monoclinic Na3RuO4 (C2/m), at 600 kelvin
functional: DFT (r2SCAN)
lattice thermal conductivity within one 100 nm grain (a): 1.3 W/(m K)
lattice thermal conductivity within one 100 nm grain (b): 1.1 W/(m K)
lattice thermal conductivity within one 100 nm grain (c): 1.3 W/(m K)